DFT results

1. MnRuAs6 [C2/m]: hybrid DFT (HSE06) calculated VBM–CBM gap 0.00 eV
2. Pa2MoO6 [I4/mmm, No. 139]: r²SCAN shifted to the HSE06 gap calculated absorption onset energy minus bandgap 0.14 eV, photon energy at which the direct absorption coefficient reaches 10 μm⁻¹ 1.03 eV, linear absorption coefficient (direct transitions, 589 nm) 48 per μm, η_max of an ideal 0.5 μm thick solar cell (direct transitions only) 17.6 %
3. Ba2MgWO6(100)/CuGaO2(01-12): r²SCAN+rVV10 work of separation W_sep 1.60 J/m², minimum atom–atom distance between film and substrate 1.99 Å, interface dipole Δ -0.79 eV
4. La4GeS3 [I4/mmm, No. 139]: r²SCAN+rVV10 average interband dielectric loss factor ε″ over the 800–2500 nm band 7.1
5. CaYZn3 [Cmcm, No. 63]: DFT (r2SCAN) bare plasma frequency ωpl 4.01 eV, rms Fermi velocity ⟨v_F²⟩^(1/2) 4.20 ×10⁵ m/s, ρλ 14.4 ×10⁻¹⁶ Ω m², ħω_p,min 1.97 eV, maximum plasma energy ħω_p 5.14 eV, ρλ product along the best axis 10.1 ×10⁻¹⁶ Ω m²
6. PrCuS2 [P21/c, No. 14], (11-1) slab: DFT (r2SCAN) surface energy σ 0.51 J/m²
7. NaGaTe2 [P-4m2, No. 115], biaxial ε∥ = -0.5%, (001) plane: DFT (PBEsol) V/N 33.5 Å^3/atom
8. tetragonal SrSnO3 [I4/mcm, No. 140], substitutional lithium impurity at the strontium site: r²SCAN with HSE06 band edges emission FWHM at 300 K for electron capture in charge state 0 0.62 eV